Simulation summary

Calculations on monoclinic ZnY4SeS2 (#10) with r2SCAN yield an E above hull of 34 meV per atom, an E_coh per atom of 5.02 eV atom⁻¹, a DOS at the Fermi level of 0.36 per eV per atom, a bare electronic specific heat coefficient γ of 6.80 mJ/(mol K²) and a calculated density of 5.13 g/cm3.

With r2SCAN, we obtain for orthorhombic MgSr6Si2 (#71) an E above hull of 69 meV per atom, an E_coh per atom of 2.68 eV atom⁻¹, a DOS at the Fermi level of 0.37 per eV per atom, a bare electronic specific heat coefficient γ of 7.74 mJ/(mol K²) and a calculated density of 2.95 g/cm3.

Calculations on orthorhombic IrNb2Ta3 (#65) with r2SCAN yield an E above hull of 44 meV per atom, an E_coh per atom of 7.63 eV atom⁻¹, a DOS at the Fermi level of 0.48 per eV per atom, a bare electronic specific heat coefficient γ of 6.72 mJ/(mol K²), a calculated density of 14.83 g/cm3 and a formation energy per atom including spin-orbit coupling of -0.330 eV atom⁻¹.

Calculations on Y2Pt3AgGe4 (P-4m2) with r2SCAN yield an E above hull of 44 meV per atom, an E_coh per atom of 5.17 eV atom⁻¹, a DOS at the Fermi level of 0.43 per eV per atom, a bare electronic specific heat coefficient γ of 10.1 mJ/(mol K²), a calculated density of 10.3 g/cm3 and a formation energy per atom including spin-orbit coupling of -0.795 eV atom⁻¹.